According to PBEsol, Au has a cell volume (4 atoms) of 67.99 Å³ and a volume per atom of 17.00 Å³.
According to r2SCAN, FePd2Be3 (P4/mmm, No. 123) has a unit cell volume of 62.58 Å³ and a number of formula units Z of 1.